Calculated properties

SSbSc3 [#15]
functional: r²SCAN
plasma energy ħω_p: 1.78 eV
rms electron group velocity at E_F: 1.91 ×10⁵ m/s
bulk resistivity × electron mean free path: 31.6 ×10⁻¹⁶ Ω m²
smallest intraband plasma frequency: 1.56 eV
plasma frequency along the direction where it is highest: 2.02 eV
resistivity–mean free path product along the best axis: 25.4 ×10⁻¹⁶ Ω m²

Rb2MnZr3O8 [R3m]
functional: r2SCAN+U
E(VB) − E(VB−1) in the spin channel of the valence-band maximum: 0.07 eV

(11-20)-oriented CrInO2 surface [#166], 9.0 Å film
functional: r²SCAN
specific surface energy: 1.67 J/m2

Rh7Sn [#225]
functional: r²SCAN
remark: doubtful: it includes the strain energy of another functional's geometry
enthalpy of formation: -0.13 eV/atom

ordered Li2PtCd0.5Zn0.5 [#115]
functional: r²SCAN
plasma energy ħω_p: 5.84 eV
rms electron group velocity at E_F: 8.35 ×10⁵ m/s
bulk resistivity × electron mean free path: 12.9 ×10⁻¹⁶ Ω m²
smallest intraband plasma frequency: 5.74 eV
plasma frequency along the direction where it is highest: 6.05 eV
resistivity–mean free path product along the best axis: 12.3 ×10⁻¹⁶ Ω m²

BaFe2Ga9 [#191]
functional: r²SCAN
imaginary part of the interband dielectric function at 0.5 eV: 26
imaginary part of the interband dielectric function at 0.75 eV: 28
imaginary part of the interband dielectric function at 1 eV: 31
imaginary part of the interband dielectric function at 1.25 eV: 34
imaginary part of the interband dielectric function at 1.5 eV: 36
imaginary part of the interband dielectric function at 2 eV: 41

ordered In2Te1.9375Se0.0625S [#8]
functional: HSEsol
enthalpy of formation: -0.47 eV/atom

IIrKO6 [#149]
functional: HSE
largest magnitude of the magnetisation integrated over one Ir-centred atomic sphere: 0.47 μ_B
largest magnitude of the magnetisation integrated over one O-centred atomic sphere: 0.13 μ_B